Calculated properties

When alpha-cesium antimony chloride (P-3m1) is calculated with r2SCAN+rVV10, the conventional cell volume (14 atoms) is 449.4 Å³ and the volume per atom is 32.10 Å³.

We ran MACE-MPA-0+D3(BJ) (machine-learned potential) on ZrTiPt2Si2 (P-4m2) and found that its volume of the unit cell is 105.7 Å³ and its number of formula units Z is 1.

We ran HSE06 on iron orthogermanate (Fd-3m) and found that its unit cell volume (Z = 8) is 597.0 Å³ and its volume per atom is 10.66 Å³.

When Pr4Cu4O11 (P2/m) is calculated with r2SCAN+U, the unit cell volume (Z = 2) is 451.4 Å³.

When CaZnW2O8 (I-4) is calculated with PET-OMat-S (machine-learned potential), the cell volume is 299.3 Å³ and the number of formula units Z is 2.

We ran LDA on La2ScAlO6 (C2/m) and found that its cell volume V (20 atoms) is 232.1 Å³ and its volume per atom is 11.61 Å³.

When UCu2 (Cmcm) is calculated with HSE06 (remark: doubtful), the volume of the conventional unit cell (12 atoms) is 218.9 Å³ and the volume per atom is 18.24 Å³.

When LaLuS2 (P4/mmm) is calculated with r2SCAN+rVV10, the cell volume V (4 atoms) is 89.53 Å³ and the volume per atom is 22.38 Å³.

We ran PBEsol on AlSnS2 (I4/mcm) and found that its cell volume V (Z = 4) is 367.6 Å³.

We ran r2SCAN on CaTi7N8 (Fm-3m) and found that its cell volume (Z = 4) is 634.9 Å³ and its volume per atom is 9.920 Å³.

When uranium arsenide (R-3m) is calculated with r2SCAN, the volume of the unit cell (hexagonal axes) is 154.1 Å³ and the number of formula units Z is 3.

When LaPbAlTiO6 (I-4m2) is calculated with PBEsol, the volume of the conventional unit cell is 227.5 Å³, the number of atoms in the cell is 20 and the volume per atom is 11.38 Å³.

We ran r2SCAN on K2MgGeTe4 (I-42m) and found that its conventional cell volume (16 atoms) is 538.4 Å³.

We ran r2SCAN on V4AgAlC2 (P-6m2) and found that its volume of the conventional unit cell (Z = 1) is 97.36 Å³.

When RhInSn (Ima2) is calculated with MACE-MPA-0 (machine-learned potential), the volume of the conventional unit cell (Z = 4) is 240.9 Å³.

We ran r2SCAN+SOC on Sr4Sn2Bi5 (P2/m) and found that its conventional cell volume is 386.4 Å³ and its number of atoms in the cell is 11.